[DFT-HSE06] ZrTiIr2Sb2 [Pm]: computed band gap = 1.8 eV
[r2SCAN, from the elastic constants] calcium scandate [Pnma, No. 62]: longitudinal sound velocity v_l (polycrystalline average) = 8.46 km s⁻¹, polycrystalline transverse sound velocity = 4.84 km s⁻¹, Debye temperature (T_D) derived from the elastic tensor = 702 K
[DFT-r2SCAN] Ti2IrPt [Cmmm, No. 65], iridium-193 Mössbauer spectra: chemical isomer shift of Ir relative to iridium metal = 1.19 mm/s
[DFT-r2SCAN] Ag2ZnAl2 [C2/c]: elastic constant C46 = 5.4 GPa
[DFT-r2SCAN] Ta3PdAg [I4mm, No. 107] (remark: metallic, and in good metals electrons carry most of the heat): ratio of bulk to shear moduli (K/G) = 2.60, longitudinal wave velocity = 4.44 km s⁻¹, sound velocity v_T (shear mode) = 2.24 km s⁻¹, average sound speed v_avg = 2.51 km s⁻¹, Debye temperature θ_D = 290 K, κ_min = 0.75 W m-1 K-1
[DFT-r2SCAN] Hf2MnZn6 [P-3m1, No. 164]: PDOS(E_F) of hafnium 5d orbitals per eV per atom of Hf = 1.33, PDOS(E_F) of manganese 3d orbitals per eV per atom of Mn = 0.60, PDOS(E_F) of zinc 3d orbitals per eV per atom of Zn = 0.016
[DFT-r2SCAN] ZrCuGeP [P4/nmm, No. 129]: Fermi-level density of states = 0.12 per eV per atom
[DFT-PBEsol] K6Cu2IBr3 [C2, No. 5], same cell size and shape as K6Au2IBr3: lowest q = 0 optical phonon frequency ν_opt (minus sign if imaginary) = 41.99 cm^-1
[r2SCAN+rVV10] barium zirconium sulfide [C2/m, No. 12]: enthalpy of formation = -2.1 eV/atom
[DFT-r2SCAN] TiAuSi2 [Cmcm, No. 63]: number of electrons in occupied 3d states per Ti atom = 3.1, barycentre of the filled part of the Ti 3d band referenced to the Fermi energy = -1.92 eV, number of electrons in occupied 5d states per Au atom = 9.5, barycentre of the filled part of the Au 5d band referenced to the Fermi energy = -5.97 eV, number of electrons in occupied 3p states per Si atom = 3.0, barycentre of the filled part of the Si 3p band referenced to the Fermi energy = -4.33 eV
[DFT-r2SCAN] Ba7Sr8MoO16 [C2/m, No. 12]: maximum atomic magnetic moment μ_max = 2.16 μB, J_s = 0.00 T, magnetic energy difference ΔE = E_other − E_FM (lowest-energy other order) = -4 meV per magnetic atom
[HSE06+D3] MnNi [P4/mmm, No. 123] (remark: D3 may have made this false): m_spin(Mn) = 3.96 μB, m_spin(Ni) = 1.12 μB; vs expt.: MnNi (CuAu (L1_0) type, P4/mmm): ordered moment 4 μB (for Mn, 77 K, neutron diffraction)